First-principles data

formula  space group  case  functional  remark  result
AlRuU  P-62m  neutral Al on the Ru site (next to 6 Al and 3 U), 27 atoms per supercell  PBEsol  -  average outward relaxation of the first-neighbor shell around the defect 0.068 angstrom; maximum displacement of a host atom from its unrelaxed position 0.107 angstrom
Nb2FeCa3O9  P-3m1  under an applied pressure of 6 GPa  LDA  doubtful: the run may have ended in a false, metastable or unconverged electronic or spin state  net magnetization 0.27 μB per atom
Mg2PdZn6  C2/m  -  r²SCAN  -  elastic modulus c44 7.7 GPa; elastic modulus c55 40.3 GPa; elastic modulus c66 39.2 GPa; elastic modulus c15 9.8 GPa; elastic modulus c25 -2.6 GPa; elastic modulus c35 10.3 GPa
Er2O2CN2  P-3m1  conduction electrons  r2SCAN+SOC  -  peak relaxation-time-normalized power factor at 300 K 3.8 ×10¹⁰ W/(m K² s); peak relaxation-time-normalized power factor at 600 K 14 ×10¹⁰ W/(m K² s); peak relaxation-time-normalized power factor at 900 K 28 ×10¹⁰ W/(m K² s)
In3ZnCa3Ge2  P-62m  -  r²SCAN  -  average Bader volume of Ca 14.7 Å3; average Bader volume of Zn 21.7 Å3; average Bader volume of In 27.4 Å3; average Bader volume of Ge 32.2 Å3
ZnMo4GeC2  P-6m2  -  r²SCAN  -  unscreened Drude plasma frequency ħω_p 4.49 eV; minimum unscreened ħω_p over polarizations 1.79 eV; lowest-energy plasmon 22.46 eV; total solar absorptance of an opaque surface 42 %; visible light transmittance of a 10 nm film 21 %; width of the energy range where the principal components of Re ε differ in sign 0.15 eV
InCo2Ti2  Cmmm  -  r²SCAN  -  abs(CQ) for Co 64.4 MHz; maximum cobalt nuclear quadrupole resonance (NQR) frequency 13.7 MHz; electric field gradient (EFG) Vzz at indium nuclei -20.8 ×10²¹ V/m²; ηQ(In) 0.23; abs(CQ) for In 388 MHz; maximum indium nuclear quadrupole resonance (NQR) frequency 64.3 MHz
Cd6SSe5  P31m  -  SevenNet-0 (machine-learned potential)  -  volume 29.3 A^3/atom